{"compound": "MnPS₄", "space_group": "C2/m", "system": "at T = 600 K", "method": "r²SCAN+rVV10", "remark": "metallic, and in good metals electrons carry most of the heat; the lattice part leaves out scattering by electrons, so may be too high", "grain-interior phonon thermal conductivity parallel to a at 100 nm grain size [W/(m·K)]": 2.8, "lattice thermal conductivity along the b axis within a single 100 nm grain [W/(m·K)]": 9.1, "lattice thermal conductivity along the c axis within a single 100 nm grain [W/(m·K)]": 12}
{"compound": "CuRhO2", "space_group": "P63/mmc", "system": "at 300 K", "method": "DFT (r2SCAN)", "grain-interior phonon thermal conductivity parallel to a at 100 nm grain size [W/(m·K)]": 34, "lattice thermal conductivity along the b axis within a single 100 nm grain [W/(m·K)]": 34, "lattice thermal conductivity along the c axis within a single 100 nm grain [W/(m·K)]": 36}
{"compound": "ZrTeO₅", "space_group": "C2/c", "system": "at T = 600 K", "method": "DFT (r2SCAN)", "grain-interior phonon thermal conductivity parallel to a at 100 nm grain size [W/(m·K)]": 7.9, "lattice thermal conductivity along the b axis within a single 100 nm grain [W/(m·K)]": 4.1, "lattice thermal conductivity along the c axis within a single 100 nm grain [W/(m·K)]": 4.4}
{"compound": "Sr₆Se₅S", "space_group": "C2/m", "system": "at T = 300 K", "method": "r²SCAN+rVV10", "grain-interior phonon thermal conductivity parallel to a at 100 nm grain size [W/(m·K)]": 6.0, "lattice thermal conductivity along the b axis within a single 100 nm grain [W/(m·K)]": 5.2, "lattice thermal conductivity along the c axis within a single 100 nm grain [W/(m·K)]": 6.0}
{"compound": "Ca₃Se₂S", "space_group": "Immm", "system": "at T = 600 K", "method": "r²SCAN+rVV10", "grain-interior phonon thermal conductivity parallel to a at 100 nm grain size [W/(m·K)]": 3.8, "lattice thermal conductivity along the b axis within a single 100 nm grain [W/(m·K)]": 4.2, "lattice thermal conductivity along the c axis within a single 100 nm grain [W/(m·K)]": 3.0}
{"compound": "BaSi(PO4)2", "space_group": "C2/m", "system": "at 300 K", "method": "DFT (r2SCAN)", "grain-interior phonon thermal conductivity parallel to a at 100 nm grain size [W/(m·K)]": 4.0, "lattice thermal conductivity along the b axis within a single 100 nm grain [W/(m·K)]": 6.9, "lattice thermal conductivity along the c axis within a single 100 nm grain [W/(m·K)]": 2.0}
{"compound": "Cu₃TaTe₂S₂", "space_group": "Cmm2", "system": "at T = 300 K", "method": "DFT (r2SCAN)", "grain-interior phonon thermal conductivity parallel to a at 100 nm grain size [W/(m·K)]": 2.9, "lattice thermal conductivity along the b axis within a single 100 nm grain [W/(m·K)]": 2.8, "lattice thermal conductivity along the c axis within a single 100 nm grain [W/(m·K)]": 2.3}
{"compound": "NaErO₂", "space_group": "C2/c", "system": "at T = 600 K", "method": "DFT (r2SCAN)", "grain-interior phonon thermal conductivity parallel to a at 100 nm grain size [W/(m·K)]": 2.0, "lattice thermal conductivity along the b axis within a single 100 nm grain [W/(m·K)]": 2.1, "lattice thermal conductivity along the c axis within a single 100 nm grain [W/(m·K)]": 2.5}
{"compound": "BaCrAsO₆", "space_group": "P312", "system": "at T = 300 K", "method": "r²SCAN+U", "grain-interior phonon thermal conductivity parallel to a at 100 nm grain size [W/(m·K)]": 4.5, "lattice thermal conductivity along the b axis within a single 100 nm grain [W/(m·K)]": 4.5, "lattice thermal conductivity along the c axis within a single 100 nm grain [W/(m·K)]": 2.0}
{"compound": "Sr₃Ge₂P₄", "space_group": "P2₁/c", "system": "at T = 300 K", "method": "r²SCAN+rVV10", "grain-interior phonon thermal conductivity parallel to a at 100 nm grain size [W/(m·K)]": 2.6, "lattice thermal conductivity along the b axis within a single 100 nm grain [W/(m·K)]": 2.3, "lattice thermal conductivity along the c axis within a single 100 nm grain [W/(m·K)]": 3.0}
{"compound": "Ca₃FeN₃", "space_group": "P6₃/m", "system": "at T = 300 K", "method": "DFT (r2SCAN)", "grain-interior phonon thermal conductivity parallel to a at 100 nm grain size [W/(m·K)]": 3.4, "lattice thermal conductivity along the b axis within a single 100 nm grain [W/(m·K)]": 3.4, "lattice thermal conductivity along the c axis within a single 100 nm grain [W/(m·K)]": 5.3}
{"compound": "BaMo₂O₄(PO₄)₂", "space_group": "P2₁/c", "system": "at T = 600 K", "method": "DFT (r2SCAN)", "grain-interior phonon thermal conductivity parallel to a at 100 nm grain size [W/(m·K)]": 1.8, "lattice thermal conductivity along the b axis within a single 100 nm grain [W/(m·K)]": 0.99, "lattice thermal conductivity along the c axis within a single 100 nm grain [W/(m·K)]": 1.0}
{"compound": "tetragonal LiYF₄", "system": "at T = 600 K", "method": "DFT (r2SCAN)", "grain-interior phonon thermal conductivity parallel to a at 100 nm grain size [W/(m·K)]": 2.3, "lattice thermal conductivity along the b axis within a single 100 nm grain [W/(m·K)]": 2.3, "lattice thermal conductivity along the c axis within a single 100 nm grain [W/(m·K)]": 3.0}
{"compound": "HgBeS₂", "space_group": "Pna2₁", "system": "at T = 300 K", "method": "DFT (r2SCAN)", "grain-interior phonon thermal conductivity parallel to a at 100 nm grain size [W/(m·K)]": 1.2, "lattice thermal conductivity along the b axis within a single 100 nm grain [W/(m·K)]": 1.3, "lattice thermal conductivity along the c axis within a single 100 nm grain [W/(m·K)]": 1.3}
{"compound": "WTeSe", "space_group": "P-3m1", "system": "at T = 600 K", "method": "r²SCAN+rVV10", "grain-interior phonon thermal conductivity parallel to a at 100 nm grain size [W/(m·K)]": 11, "lattice thermal conductivity along the b axis within a single 100 nm grain [W/(m·K)]": 11, "lattice thermal conductivity along the c axis within a single 100 nm grain [W/(m·K)]": 0.28}
{"compound": "Li₂CeN₂", "space_group": "P-3m1", "system": "at T = 300 K", "method": "DFT (r2SCAN)", "grain-interior phonon thermal conductivity parallel to a at 100 nm grain size [W/(m·K)]": 6.1, "lattice thermal conductivity along the b axis within a single 100 nm grain [W/(m·K)]": 6.1, "lattice thermal conductivity along the c axis within a single 100 nm grain [W/(m·K)]": 3.5}
{"compound": "CaSe2O5", "space_group": "Pbcn", "system": "at 300 K", "method": "DFT (r2SCAN)", "lattice thermal conductivity along the b axis within a single 100 nm grain [W/(m·K)]": 0.76}
{"compound": "SrFeP₂O₇", "space_group": "P2₁/c", "system": "at T = 600 K", "method": "r²SCAN+U", "grain-interior phonon thermal conductivity parallel to a at 100 nm grain size [W/(m·K)]": 1.4, "lattice thermal conductivity along the b axis within a single 100 nm grain [W/(m·K)]": 1.4, "lattice thermal conductivity along the c axis within a single 100 nm grain [W/(m·K)]": 1.1}
{"compound": "ordered SrBr₁.₆Cl₀.₄", "space_group": "P4/n", "system": "at T = 300 K", "method": "r²SCAN+rVV10", "grain-interior phonon thermal conductivity parallel to a at 100 nm grain size [W/(m·K)]": 0.80, "lattice thermal conductivity along the b axis within a single 100 nm grain [W/(m·K)]": 0.80, "lattice thermal conductivity along the c axis within a single 100 nm grain [W/(m·K)]": 0.65}
{"compound": "Sr₂Zn₂O₂SeS", "space_group": "P3m1", "system": "at T = 300 K", "method": "DFT (r2SCAN)", "grain-interior phonon thermal conductivity parallel to a at 100 nm grain size [W/(m·K)]": 3.8, "lattice thermal conductivity along the b axis within a single 100 nm grain [W/(m·K)]": 3.8, "lattice thermal conductivity along the c axis within a single 100 nm grain [W/(m·K)]": 1.9}
{"compound": "NaMnF4", "space_group": "P21/c", "system": "at 300 K", "method": "r²SCAN+U", "grain-interior phonon thermal conductivity parallel to a at 100 nm grain size [W/(m·K)]": 1.8, "lattice thermal conductivity along the b axis within a single 100 nm grain [W/(m·K)]": 2.4, "lattice thermal conductivity along the c axis within a single 100 nm grain [W/(m·K)]": 2.7}
{"compound": "Sr2FeRhO6", "space_group": "R-3", "system": "at 300 K", "method": "r²SCAN+U", "grain-interior phonon thermal conductivity parallel to a at 100 nm grain size [W/(m·K)]": 2.4, "lattice thermal conductivity along the b axis within a single 100 nm grain [W/(m·K)]": 2.4, "lattice thermal conductivity along the c axis within a single 100 nm grain [W/(m·K)]": 2.9}
{"compound": "CsScGeS₃", "space_group": "P2₁/m", "system": "at T = 300 K", "method": "r²SCAN+rVV10", "grain-interior phonon thermal conductivity parallel to a at 100 nm grain size [W/(m·K)]": 0.71, "lattice thermal conductivity along the b axis within a single 100 nm grain [W/(m·K)]": 2.6, "lattice thermal conductivity along the c axis within a single 100 nm grain [W/(m·K)]": 0.77}
{"compound": "CaLu2O4", "space_group": "Cmcm", "system": "at 600 K", "method": "DFT (r2SCAN)", "grain-interior phonon thermal conductivity parallel to a at 100 nm grain size [W/(m·K)]": 4.3, "lattice thermal conductivity along the b axis within a single 100 nm grain [W/(m·K)]": 2.1, "lattice thermal conductivity along the c axis within a single 100 nm grain [W/(m·K)]": 2.2}
{"compound": "AlOCl", "space_group": "Pmmn", "system": "at T = 600 K", "method": "r²SCAN+rVV10", "grain-interior phonon thermal conductivity parallel to a at 100 nm grain size [W/(m·K)]": 9.0, "lattice thermal conductivity along the b axis within a single 100 nm grain [W/(m·K)]": 8.3, "lattice thermal conductivity along the c axis within a single 100 nm grain [W/(m·K)]": 0.87}
{"compound": "HfGeS4", "space_group": "Cmc21", "system": "at 300 K", "method": "r²SCAN+rVV10", "grain-interior phonon thermal conductivity parallel to a at 100 nm grain size [W/(m·K)]": 14, "lattice thermal conductivity along the b axis within a single 100 nm grain [W/(m·K)]": 0.66, "lattice thermal conductivity along the c axis within a single 100 nm grain [W/(m·K)]": 2.7}
{"compound": "CaSc₂S₄", "space_group": "Pnma", "system": "at T = 300 K", "method": "DFT (r2SCAN)", "grain-interior phonon thermal conductivity parallel to a at 100 nm grain size [W/(m·K)]": 1.6, "lattice thermal conductivity along the b axis within a single 100 nm grain [W/(m·K)]": 4.4, "lattice thermal conductivity along the c axis within a single 100 nm grain [W/(m·K)]": 2.1}
{"compound": "La2S3", "space_group": "Pnma", "system": "at 300 K", "method": "r²SCAN+rVV10", "grain-interior phonon thermal conductivity parallel to a at 100 nm grain size [W/(m·K)]": 1.9, "lattice thermal conductivity along the b axis within a single 100 nm grain [W/(m·K)]": 2.9, "lattice thermal conductivity along the c axis within a single 100 nm grain [W/(m·K)]": 1.6}
{"compound": "Mn₂FeGe₅", "space_group": "P-4n2", "system": "at T = 300 K", "method": "DFT (r2SCAN)", "remark": "metallic, and in good metals electrons carry most of the heat; the lattice part leaves out scattering by electrons, so may be too high", "grain-interior phonon thermal conductivity parallel to a at 100 nm grain size [W/(m·K)]": 1.8, "lattice thermal conductivity along the b axis within a single 100 nm grain [W/(m·K)]": 1.8, "lattice thermal conductivity along the c axis within a single 100 nm grain [W/(m·K)]": 1.3}
{"compound": "Ca₅MnSe₆", "space_group": "C2/m", "system": "at T = 300 K", "method": "r²SCAN+rVV10", "grain-interior phonon thermal conductivity parallel to a at 100 nm grain size [W/(m·K)]": 3.0, "lattice thermal conductivity along the b axis within a single 100 nm grain [W/(m·K)]": 2.7, "lattice thermal conductivity along the c axis within a single 100 nm grain [W/(m·K)]": 3.1}
{"compound": "MgV4O10", "space_group": "P-1", "system": "at 300 K", "method": "r²SCAN+U", "grain-interior phonon thermal conductivity parallel to a at 100 nm grain size [W/(m·K)]": 4.8, "lattice thermal conductivity along the b axis within a single 100 nm grain [W/(m·K)]": 6.2, "lattice thermal conductivity along the c axis within a single 100 nm grain [W/(m·K)]": 5.7}
{"compound": "MgSnTeO₆", "space_group": "P-31c", "system": "at T = 300 K", "method": "DFT (r2SCAN)", "grain-interior phonon thermal conductivity parallel to a at 100 nm grain size [W/(m·K)]": 7.3, "lattice thermal conductivity along the b axis within a single 100 nm grain [W/(m·K)]": 7.3, "lattice thermal conductivity along the c axis within a single 100 nm grain [W/(m·K)]": 3.2}